Simulation summary

At the r2SCAN+rVV10, harmonic level, B3 K1 Si1 in No. 166 shows an upper-to-lower edge frequency ratio of the lowest phonon band gap (r2SCAN, 1 if no gap) of 1.05, a zero-point energy (r2SCAN) of 92.7 meV/atom and a r2SCAN vibrational entropy at 298 K of 66.5 J/(mol K). According to PET-OMAD-S (machine-learned potential), As2 Mg1 in No. 98 has an isotropically averaged linear thermal expansion coefficient (TEC) at 300 K of 10.08 ppm/K, a Gruneisen gamma at 300 K of 0.678, a C_p at 300 K of 70.38 J/(mol K) and an entropy at 298.15 K of 104.49 J/(mol K). At the r2SCAN level, YCu3Al2 in Cmmm shows a formation energy relative to the convex hull of 0.0 meV/atom, a cohesion energy of 4.28 eV atom⁻¹, a D(E_F) of 0.38 per eV per atom, a bare Sommerfeld coefficient of 5.28 mJ/(mol K²) and a crystal density of 5.89 g/cc. According to r2SCAN, Cu1 Ni1 Pt1 Ta1 in No. 119 has a formation energy relative to the convex hull of 22 meV/atom, a cohesion energy of 5.97 eV atom⁻¹, a D(E_F) of 0.46 per eV per atom, a bare Sommerfeld coefficient of 4.36 mJ/(mol K²), a crystal density of 15.19 g/cc and a SOC-corrected formation energy of -0.425 eV atom⁻¹. At the r2SCAN level, Al1 Ge1 Re1 in No. 107 shows a heat capacity at 50 K and constant volume of 11.1 J/(mol K), a heat capacity at 100 K and constant volume of 35.7 J/(mol K), a heat capacity at 200 K and constant volume of 59.4 J/(mol K), a heat capacity at 298 K and constant volume of 66.9 J/(mol K), a heat capacity at 600 K and constant volume of 72.6 J/(mol K) and a heat capacity at 1000 K and constant volume of 74.1 J/(mol K). At the r2SCAN level, Ga1 La1 Ni2 Sn1 in No. 129 shows a formation energy relative to the convex hull of 25 meV/atom, a cohesion energy of 4.43 eV atom⁻¹, a D(E_F) of 0.83 per eV per atom, a bare Sommerfeld coefficient of 9.85 mJ/(mol K²), a crystal density of 7.80 g/cc and a SOC-corrected formation energy of -0.562 eV atom⁻¹. According to r2SCAN, harmonic, Ag6 Cu3 Eu2 In8 in No. 166 has an upper-to-lower edge frequency ratio of the lowest phonon band gap (r2SCAN, 1 if no gap) of 1, a zero-point energy (r2SCAN) of 18.4 meV/atom and a r2SCAN vibrational entropy at 298 K of 864 J/(mol K). At the r2SCAN level, B2 Co3 La1 in No. 191 shows a formation energy relative to the convex hull of 92 meV/atom, a cohesion energy of 5.35 eV atom⁻¹, a D(E_F) of 0.33 per eV per atom, a bare Sommerfeld coefficient of 4.68 mJ/(mol K²) and a crystal density of 8.19 g/cc. At the PBEsol+DMFT level, CoNi5Cu10 in Cmmm shows a γ_el of 97.57 mJ/(mol K²). At the r2SCAN level, Ag1 Sc1 Zr1 in No. 63 shows a formation energy relative to the convex hull of 46 meV/atom, a cohesion energy of 4.33 eV atom⁻¹, a D(E_F) of 0.91 per eV per atom, a bare Sommerfeld coefficient of 6.45 mJ/(mol K²) and a crystal density of 6.41 g/cc. At the r2SCAN level, Al1 Gd3 Mg1 S7 in No. 173 shows a heat capacity at 50 K and constant volume of 66 J/(mol K), a heat capacity at 100 K and constant volume of 155 J/(mol K), a heat capacity at 200 K and constant volume of 241 J/(mol K), a heat capacity at 298 K and constant volume of 269 J/(mol K), a heat capacity at 600 K and constant volume of 292 J/(mol K) and a heat capacity at 1000 K and constant volume of 296 J/(mol K). According to r2SCAN, Al1 Cu1 Ir1 Nb1 in No. 216 has a minimum optical phonon frequency ω_min at the Γ point (imaginary modes negative) of 99.72 cm^-1, an isotropically averaged linear thermal expansion coefficient (TEC) at 300 K of 10.39 ppm/K, a Gruneisen gamma at 300 K of 2.536, a C_p at 300 K of 95.12 J/(mol K) and an entropy at 298.15 K of 139.40 J/(mol K). At the PBEsol+DMFT level, Co1 Zn1 in No. 59 (in the unit cell of PdZn) shows a γ_el of 57.34 mJ/(mol K²). According to r2SCAN, Zr3Ni6Ge5 in Pmmn has a formation energy relative to the convex hull of 17 meV/atom, a cohesion energy of 5.23 eV atom⁻¹, a D(E_F) of 0.44 per eV per atom, a bare Sommerfeld coefficient of 14.7 mJ/(mol K²) and a crystal density of 8.17 g/cc. According to r2SCAN, O8 Sn1 Ti3 in No. 3 has a heat capacity at 50 K and constant volume of 18 J/(mol K), a heat capacity at 100 K and constant volume of 70 J/(mol K), a heat capacity at 200 K and constant volume of 167 J/(mol K), a heat capacity at 298 K and constant volume of 220 J/(mol K), a heat capacity at 600 K and constant volume of 275 J/(mol K) and a heat capacity at 1000 K and constant volume of 290 J/(mol K). According to r2SCAN, Sc2 Si1 Te1 in No. 166 has a formation energy relative to the convex hull of 45 meV/atom, a cohesion energy of 4.82 eV atom⁻¹, a D(E_F) of 0.15 per eV per atom, a bare Sommerfeld coefficient of 1.40 mJ/(mol K²), a crystal density of 4.40 g/cc and a SOC-corrected formation energy of -1.068 eV atom⁻¹. At the r2SCAN level, Sc8Ga2Al in Immm shows a formation energy relative to the convex hull of 75 meV/atom, a cohesion energy of 4.10 eV atom⁻¹, a D(E_F) of 0.59 per eV per atom, a bare Sommerfeld coefficient of 15.2 mJ/(mol K²) and a crystal density of 3.67 g/cc. According to r2SCAN+DMFT at 600 K with a fixed double counting, LaNiSb in P63/mmc has a DMFT magnetic-ion character of the band-edge states (lesser of the two edge values, 0 if there is no gap or a broad band defines it) of 0.00 % and an electronic heat capacity coefficient by DMFT of 2.73 mJ/(mol K²). According to r2SCAN, Ce3 Li5 S8 in No. 166 has a formation energy relative to the convex hull of 39 meV/atom, a cohesion energy of 4.54 eV atom⁻¹, a D(E_F) of 0.80 per eV per atom, a bare Sommerfeld coefficient of 30.1 mJ/(mol K²) and a crystal density of 3.55 g/cc. According to PBEsol+DMFT, As1 La1 Ru2 Si1 in No. 107 has a γ_el of 4.815 mJ/(mol K²). According to r2SCAN, quasi-harmonic to first order, at constant pressure, with the electrons' part, if any, cadmium monoxide (CdO) in No. 216 has a constant-pressure heat capacity C_p at 300 K computed with the r2SCAN functional of 42.6 J/(mol K). Measurements on CdO (Fm-3m) find a heat capacity of 43.43 J/(mol K). According to PBEsol+DMFT, B4 Hf1 V1 in No. 47 (1:1 superlattice) has a γ_el of 9.156 mJ/(mol K²). According to r2SCAN, As4 Sc5 Te1 in No. 71 has a formation energy relative to the convex hull of 31 meV/atom, a cohesion energy of 4.94 eV atom⁻¹, a D(E_F) of 0.21 per eV per atom, a bare Sommerfeld coefficient of 5.0 mJ/(mol K²), a crystal density of 5.04 g/cc and a SOC-corrected formation energy of -1.551 eV atom⁻¹. According to PBEsol+DMFT, 1T-niobium(IV) selenide (NbSe2) (under uniaxial strain of +2.4% in the [112̄0] direction) has a γ_el of 5.175 mJ/(mol K²). When unstrained NbSe2 (P63/mmc) is measured, the Sommerfeld coefficient is 20.49 mJ/(mol K²).